Calculated properties

- Sc12Co5Sn in Immm: r²SCAN magnetic moment per formula unit 0.44 μB
- SrPbMn$_2$O$_6$ in Imma: r²SCAN+U magnetic moment per formula unit 5.67 μB
- brizziite (sodium antimonate): rev-vdW-DF2 magnetic moment per formula unit 0.00 μB
- Ni$_{15}$O$_{16}$ in R$\bar{3}$m: r²SCAN (remark: the magnetic order is undecided) magnetic moment per formula unit 0.00 μB